Calculated properties

At the r2SCAN+rVV10 level, AgSnSeS [P4mm] shows a unit-cell volume (Z = 1) of 91.48 Å³. According to r²SCAN, PtS2 [Pa-3] has a unit cell volume (12 atoms) of 201.9 Å³ and a volume per atom of 16.83 Å³.